Simulation summary

Task: estimate the HSE06 result for lithium at the strontium position in SrCuScSe₂S in Cmcm.
Answer: (0/-) defect level above the top of the valence band 0.02 eV and (0/-) defect level below the bottom of the conduction band 1.59 eV

Task: estimate the r2SCAN with HSE06 band edges result for promethium at the calcium position in dolomite calcium magnesium carbonate in R-3 (remark: 4f levels left out).
Answer: (+/0) defect level above the top of the valence band 5.26 eV, (+/0) defect level below the bottom of the conduction band 1.95 eV, (0/-) defect level above the top of the valence band 5.64 eV, (0/-) defect level below the bottom of the conduction band 1.57 eV and (-/2-) defect level above the top of the valence band 6.64 eV

Task: estimate the HSE06 result for a vacant cadmium site in Cd₄BeS₅ in I-4 (remark: further charges may be stable).
Answer: (4+/2+) defect level above the top of the valence band 0.15 eV, (4+/2+) defect level below the bottom of the conduction band 2.44 eV, (2+/0) defect level above the top of the valence band 0.82 eV, (2+/0) defect level below the bottom of the conduction band 1.77 eV, (0/2-) defect level above the top of the valence band 1.22 eV and (0/2-) defect level below the bottom of the conduction band 1.38 eV

Q: What does HSE06 give for the arsenic–sulfur complex (As_{Si}–S_{C}) in 4H-silicon carbide?
A: The (3+/2+) defect level above the top of the valence band is 1.36 eV, the (3+/2+) defect level below the bottom of the conduction band is 1.78 eV, the (2+/+) defect level above the top of the valence band is 1.44 eV and the (2+/+) defect level below the bottom of the conduction band is 1.70 eV.

Q: What does HSE06 give for arsenic at the selenium position in silicon diselenide in I4/mcm?
A: The (0/-) defect level above the top of the valence band is 1.64 eV and the (0/-) defect level below the bottom of the conduction band is 0.86 eV.

Task: estimate the HSE06 result for chlorine at the oxygen position in strontium lutetium oxide in Pnma (Wyckoff site 4c, atomic coordinates 0.48, 0.25, 0.28) (remark: further charges may be stable).
Answer: (+/0) defect level above the top of the valence band 5.27 eV and (+/0) defect level below the bottom of the conduction band 0.03 eV

Task: estimate the r2SCAN with HSE06 band edges result for lithium at the calcium position in aragonite calcium carbonate in Pnma (remark: further charges may be stable).
Answer: (0/-) defect level above the top of the valence band 1.72 eV and (0/-) defect level below the bottom of the conduction band 4.50 eV

Task: estimate the r2SCAN with HSE06 band edges result for a vacant oxygen site in lithium metagermanate in Cmc2₁ (Wyckoff position 8b at (0.15, 0.18, 0.4)) (remark: further charges may be stable).
Answer: (2+/0) defect level above the top of the valence band 2.10 eV and (2+/0) defect level below the bottom of the conduction band 3.56 eV